Within r²SCAN, a nearest-neighbor Sn_In–H_i pair in InGaZnO4 (IGZO) (space group #10) (long-range-ordered alloy) is found to have a binding energy (positive if they attract) (Sn_In(+1) + H_i(+1) → Sn_In–H_i(+2)) of -0.42 eV.
A nearest-neighbor Y_Hf–Y_Hf pair in m-hafnium oxide was studied in HSE06, where its binding energy (positive if they attract) (Y_Hf(0) + Y_Hf(0) → Y_Hf–Y_Hf(0)) equals 0.34 eV, its binding energy (positive if they attract) (Y_Hf(-1) + Y_Hf(0) → Y_Hf–Y_Hf(-1)) equals 0.14 eV and its binding energy (positive if they attract) (Y_Hf(-1) + Y_Hf(-1) → Y_Hf–Y_Hf(-2)) equals -0.19 eV.
Within HSE06, a nearest-neighbor Se_P–Zn_In pair in zinc-blende indium phosphide is found to have a binding energy (positive if they attract) (Fermi level at the valence band's top) of 0.47 eV, a binding energy (positive if they attract) (Fermi level at mid-gap) of 0.47 eV, a binding energy (positive if they attract) (Fermi level at the conduction band's bottom) of 0.47 eV and a binding energy (positive if they attract) (between neutral defects) of 1.82 eV.
A nearest-neighbor Mg_Al–Vac_Al pair in α-alumina (space group #167) was studied in HSE06 (remark: Mg_Al–v_Al(+2) can rearrange into a lower defect; the host may rearrange around Mg_Al–v_Al(+2); Mg_Al–v_Al can rearrange into a lower defect; v_Al(+2) can rearrange into a lower defect; the host may rearrange around v_Al(+2); v_Al can rearrange into a lower defect), where its binding energy (positive if they attract) (Mg_Al(0) + v_Al(+2) → Mg_Al–v_Al(+2)) equals 0.85 eV.
Within HSE06, Zn on Si's site next to interstitial Cu in diamond cubic Si (space group Fd-3m) is found to have a binding energy (positive if they attract) (Fermi level at the valence band's top) of 0.75 eV, a binding energy (positive if they attract) (Fermi level at mid-gap) of 1.22 eV, a binding energy (positive if they attract) (Fermi level at the conduction band's bottom) of 1.17 eV and a binding energy (positive if they attract) (between neutral defects) of 1.73 eV.
A nearest-neighbor As_Si–Vac_Si pair in quartz (silica) (space group #154) was studied in PBE0 (remark: As_Si–v_Si(-5) can rearrange into a lower defect; the host may rearrange around As_Si–v_Si(-5); As_Si–v_Si(-5) may not be converged; v_Si(-4) may not be converged), where its binding energy (positive if they attract) (As_Si(-1) + v_Si(-4) → As_Si–v_Si(-5)) equals -0.90 eV.
Within HSE06, In on Ga's site next to a vacancy of O in beta-Ga2O3 (space group C2/m) is found to have a binding energy (positive if they attract) (Fermi level at the host's own trapped hole's level) of -0.04 eV, a binding energy (positive if they attract) (Fermi level at mid-gap) of -0.04 eV, a binding energy (positive if they attract) (Fermi level at the conduction band's bottom) of 0.28 eV and a binding energy (positive if they attract) (between neutral defects) of 0.28 eV.
Al on Si's site next to B on Si's site in beta-Si3N4 (space group P63/m) was studied in HSE06, where its binding energy (positive if they attract) (Al_Si(0) + B_Si(0) → Al_Si–B_Si(0)) equals 0.84 eV, its binding energy (positive if they attract) (Al_Si(-1) + B_Si(0) → Al_Si–B_Si(-1)) equals 0.39 eV and its binding energy (positive if they attract) (Al_Si(-1) + B_Si(-1) → Al_Si–B_Si(-2)) equals -0.56 eV.
Within HSE06, Ga on Al's site next to a vacancy of N in wurtzite AlN (space group P63mc) is found to have a binding energy (positive if they attract) (Ga_Al(0) + v_N(+3) → Ga_Al–v_N(+3)) of 0.40 eV, a binding energy (positive if they attract) (Ga_Al(0) + v_N(+2) → Ga_Al–v_N(+2)) of 0.39 eV, a binding energy (positive if they attract) (Ga_Al(0) + v_N(+1) → Ga_Al–v_N(+1)) of 0.48 eV, a binding energy (positive if they attract) (Ga_Al(0) + v_N(0) → Ga_Al–v_N(0)) of 0.66 eV, a binding energy (positive if they attract) (Ga_Al(0) + v_N(-1) → Ga_Al–v_N(-1)) of 0.94 eV and a binding energy (positive if they attract) (Ga_Al(0) + v_N(-2) → Ga_Al–v_N(-2)) of 1.11 eV.
Within r²SCAN, a nearest-neighbor Sc_Si–Sc_Si pair in 4H-silicon carbide is found to have a binding energy (positive if they attract) (Sc_Si(0) + Sc_Si(0) → Sc_Si–Sc_Si(0)) of -0.03 eV, a binding energy (positive if they attract) (Sc_Si(-1) + Sc_Si(0) → Sc_Si–Sc_Si(-1)) of -0.08 eV and a binding energy (positive if they attract) (Sc_Si(-1) + Sc_Si(-1) → Sc_Si–Sc_Si(-2)) of -0.49 eV.
A nearest-neighbor O_F–Y_Ca pair in fluorite calcium fluoride was studied in PBE0 (remark: the host may rearrange around O_F–Y_Ca(-2); the host may rearrange around Y_Ca(-1)), where its binding energy (positive if they attract) (O_F(-1) + Y_Ca(-1) → O_F–Y_Ca(-2)) equals 0.03 eV.
A nearest-neighbor Cl_O–Mg_Zn pair in B4 zinc oxide was studied in PBE0, where its binding energy (positive if they attract) (Cl_O(+1) + Mg_Zn(0) → Cl_O–Mg_Zn(+1)) equals -0.11 eV.